Compound & Symmetry & Theory & Volume of the unit cell (12 atoms) [Å³] \\
\hline
Pt6Zn2PbSb3 & Pm, #6 & PBEsol & 229.9 \\